Calculated properties

crystal  space group  functional  unit cell volume (hexagonal axes, 12 atoms) [Å³]
ScTlTe2  #166  r2SCAN+rVV10  373.3